Computed values

At the DFT-HSE06 level, cubic Cs2SiCl6 (space group No. 225) shows a volume of the conventional unit cell (36 atoms) of 1130 Å³.
At the DFT-r2SCAN level, cubic Mg2PtGa (space group No. 225) shows a cell volume (16 atoms) of 265.1 Å³ and a volume per atom of 16.57 Å³.
According to DFT-PBEsol, CaZrP2 (space group R-3m) has a unit cell volume (hexagonal axes) of 245.9 Å³, a number of formula units Z of 3 and a volume per atom of 20.49 Å³.
At the DFT-PBEsol level, tetragonal Sc2CS (space group No. 122) shows a cell volume V of 269.0 Å³ and a number of formula units Z of 4.
According to PBE+D3(BJ), orthorhombic ScB3N4 (space group No. 25) has a cell volume V of 80.02 Å³, a number of atoms in the cell of 8 and a volume per atom of 10.00 Å³.
According to DFT (LDA), InAl3Sb4 (space group R3m) has a unit-cell volume (hexagonal axes) of 712.2 Å³, a number of formula units Z of 3 and a volume per atom of 29.67 Å³.
According to r2SCAN+rVV10, triclinic C12H10F3N3O (space group No. 2) has a conventional cell volume (58 atoms) of 567.2 Å³.
According to DFT-r2SCAN, tetragonal RbCuI4 (space group No. 84) has a conventional cell volume of 494.2 Å³ and a number of formula units Z of 2.
According to DFT-r2SCAN, rhombohedral Rh3Pb2Se2 (space group No. 166) has a volume of the unit cell (hexagonal axes, Z = 3) of 422.3 Å³ and a volume per atom of 20.11 Å³.
At the r2SCAN+U level, MgCrMoO4 (space group Imma) shows a cell volume V (28 atoms) of 314.4 Å³.
At the revPBE level, phenacite-type Li2WO4 shows a volume of the conventional unit cell (hexagonal axes, 126 atoms) of 1865 Å³.
At the r2SCAN+rVV10 level, Sr4SnTeSe (space group I212121) shows a volume of the conventional unit cell (28 atoms) of 959.6 Å³.
At the r2SCAN+rVV10 level, orthorhombic MgInAlS4 (space group No. 62) shows a unit-cell volume of 585.2 Å³ and a number of atoms in the cell of 28.
At the DFT-r2SCAN level, tetragonal LaSnSe (space group No. 139) shows a cell volume (12 atoms) of 343.9 Å³.
At the Stillinger-Weber (force field) level, tetragonal Cd5S2Se2Te (space group No. 119) shows a cell volume of 552.8 Å³ and a number of formula units Z of 2.
According to DFT-r2SCAN, monoclinic CaFe2O2S2 (space group No. 15) has a conventional cell volume of 536.5 Å³, a number of atoms in the cell of 28 and a volume per atom of 19.16 Å³.
At the DFT-r2SCAN level, tetragonal K2NaGeOF5 (space group No. 107) shows a unit cell volume of 275.4 Å³, a number of atoms in the cell of 20 and a volume per atom of 13.77 Å³.
According to CHGNet 0.3.0 (machine-learned potential), rhombohedral NbN (space group No. 160) has a cell volume (hexagonal axes, Z = 6) of 132.1 Å³.
At the optPBE-vdW level, orthorhombic RuCu (space group No. 38) shows a cell volume of 157.8 Å³ and a number of atoms in the cell of 12.
According to r2SCAN+rVV10, tetragonal BaAc2S4 (space group No. 122) has a unit cell volume of 758.2 Å³ and a number of atoms in the cell of 28.
At the DFT-r2SCAN level, monoclinic CsBi2GaO5 (space group No. 12) shows a conventional cell volume (36 atoms) of 699.1 Å³ and a volume per atom of 19.42 Å³.
At the PET-OMAD-S (machine-learned potential) level, cubic Nb3Ge (space group No. 221) shows a unit cell volume of 66.70 Å³ and a number of atoms in the cell of 4.
At the AM05 level, Co5IrNi3 (space group P31m) shows a volume of the conventional unit cell (Z = 1) of 97.12 Å³.
At the SevenNet-0+D3(BJ) (machine-learned potential) level, rhombohedral BaAl2ZrO6 (space group No. 155) shows a conventional cell volume (hexagonal axes, 30 atoms) of 326.9 Å³.
According to DFT-PBEsol, cubic NaSrHfBiO6 (space group No. 216) has a conventional cell volume (Z = 4) of 555.2 Å³.
According to DFT-HSE06, cubic Ac2O3 (space group No. 206) has a unit-cell volume (80 atoms) of 1635 Å³.
At the DFT-PBEsol level, rhombohedral Ta2PtCu3 (space group No. 166) shows a unit cell volume (hexagonal axes, 18 atoms) of 251.0 Å³.
According to DFT-PBEsol, monoclinic Nb2TaMo3 (space group No. 10) has a conventional cell volume of 97.85 Å³, a number of formula units Z of 1 and a volume per atom of 16.31 Å³.
According to PET-OMAD-S+D3(BJ) (machine-learned potential), SiC (space group P63/mmc) has a cell volume V of 61.72 Å³, a number of atoms in the cell of 4 and a volume per atom of 15.43 Å³.
At the SevenNet-0 (machine-learned potential) level, monoclinic Ni3Sn2Sb2 (space group No. 12) shows a conventional cell volume (14 atoms) of 260.5 Å³.
According to r2SCAN+U, monoclinic Rb2CoFeO4 (space group No. 5) has a cell volume V of 527.4 Å³, a number of atoms in the cell of 32 and a volume per atom of 16.48 Å³.
According to r2SCAN+rVV10, NaCl-type SnTe has a unit cell volume (8 atoms) of 255.1 Å³.